{"formula": "monoclinic CuAgO2", "sg": "P2/m", "xc": "r2SCAN+U", "states at the Fermi level [per eV per atom]": 0.34}
{"formula": "tetragonal Ga2ZnLa5", "sg": "I4/mcm", "xc": "r²SCAN", "states at the Fermi level [per eV per atom]": 0.91}
{"formula": "cubic InAuPdMn", "sg": "F-43m", "xc": "r²SCAN", "states at the Fermi level [per eV per atom]": 0.36}
{"formula": "tetragonal CuPt5Sc4", "sg": "P4/mmm", "xc": "r²SCAN", "states at the Fermi level [per eV per atom]": 0.34}
{"formula": "Sr2PtZn3", "sg": "Fmmm", "xc": "r²SCAN", "states at the Fermi level [per eV per atom]": 0.45}
{"formula": "orthorhombic Ga9Ir2Mg3", "sg": "Immm", "xc": "r²SCAN", "states at the Fermi level [per eV per atom]": 0.23}
{"formula": "hexagonal Ga2Pd4HfSc", "sg": "P-6m2", "xc": "r²SCAN", "states at the Fermi level [per eV per atom]": 0.57}
{"formula": "monoclinic Zn4Co2Y3", "sg": "C2/m", "xc": "r²SCAN", "states at the Fermi level [per eV per atom]": 0.49}
{"formula": "rhombohedral Al3CrHf2", "sg": "R-3m", "xc": "r²SCAN", "states at the Fermi level [per eV per atom]": 0.58}
{"formula": "triclinic Ag2Pt2Pd5", "sg": "P-1", "xc": "r²SCAN", "states at the Fermi level [per eV per atom]": 1.10}
{"formula": "PuNi3-type Fe3Th", "xc": "r²SCAN", "states at the Fermi level [per eV per atom]": 0.91}
{"formula": "SrLa2P", "sg": "R3m", "xc": "r2SCAN+rVV10", "states at the Fermi level [per eV per atom]": 0.31}
{"formula": "hexagonal Ta3Bi2S6", "sg": "P63/mcm", "xc": "r²SCAN", "states at the Fermi level [per eV per atom]": 0.30}
{"formula": "tetragonal Au2Pd6Y", "sg": "P42/mnm", "xc": "r²SCAN", "states at the Fermi level [per eV per atom]": 0.39}
{"formula": "Ti2Nb10InSn3", "sg": "Pmmm", "xc": "r²SCAN", "states at the Fermi level [per eV per atom]": 1.31}
{"formula": "Mg4Cu5Zn", "sg": "P4/mmm", "xc": "r²SCAN", "states at the Fermi level [per eV per atom]": 0.27}
{"formula": "tetragonal Pd3La2P4", "sg": "P-4m2", "xc": "r²SCAN", "states at the Fermi level [per eV per atom]": 0.34}
{"formula": "tetragonal InZn7Ba2", "sg": "P-4m2", "xc": "r²SCAN", "states at the Fermi level [per eV per atom]": 0.70}
{"formula": "ScPt6Cu", "sg": "P4/mmm", "xc": "r²SCAN", "states at the Fermi level [per eV per atom]": 0.95}
{"formula": "orthorhombic Cu2ScSi", "sg": "Cmcm", "xc": "r²SCAN", "states at the Fermi level [per eV per atom]": 0.39}
{"formula": "orthorhombic Bi4Zn3Ba2", "sg": "Cmce", "xc": "r2SCAN+rVV10", "states at the Fermi level [per eV per atom]": 0.30}
{"formula": "cubic AgCuSb", "sg": "F-43m", "xc": "r²SCAN", "states at the Fermi level [per eV per atom]": 0.33}
{"formula": "W2Co3Rh3", "sg": "Pm", "xc": "r²SCAN", "states at the Fermi level [per eV per atom]": 0.56}
{"formula": "monoclinic NbZr2Se4", "sg": "C2/m", "xc": "r²SCAN", "states at the Fermi level [per eV per atom]": 0.33}
{"formula": "monoclinic In21Pd10Th4", "sg": "C2/m", "xc": "r²SCAN", "states at the Fermi level [per eV per atom]": 0.29}
{"formula": "cubic AgCuY2", "sg": "Fm-3m", "xc": "r²SCAN", "states at the Fermi level [per eV per atom]": 0.56}
{"formula": "rhombohedral Ga2Fe7Sc3", "sg": "R-3m", "xc": "r²SCAN", "states at the Fermi level [per eV per atom]": 0.57}
{"formula": "orthorhombic RhCa3P2", "sg": "Pnma", "xc": "r²SCAN", "states at the Fermi level [per eV per atom]": 0.30}
{"formula": "U2PtC2", "sg": "I4/mmm", "xc": "r²SCAN", "states at the Fermi level [per eV per atom]": 0.63}
{"formula": "orthorhombic Zn3Au2Sr3", "sg": "Cmcm", "xc": "r²SCAN", "states at the Fermi level [per eV per atom]": 0.62}
{"formula": "monoclinic Ga2Ag8Mg", "sg": "C2/m", "xc": "r²SCAN", "states at the Fermi level [per eV per atom]": 0.24}
{"formula": "tetragonal AlCa2Ge2", "sg": "P4/mbm", "xc": "r²SCAN", "states at the Fermi level [per eV per atom]": 0.41}